Simulation summary

Cu2Fe3O5 [C2/m] | r²SCAN+U | volume of the conventional unit cell 223.4 Å³ | number of formula units Z 2